DFT results

Compound	Space group	System	Theory	Cell volume per atom [Å3/atom]
Ga2Al5P4Sb3	R3m	+4.5% biaxial strain in the (11-20) plane	hybrid DFT (HSE06)	25.7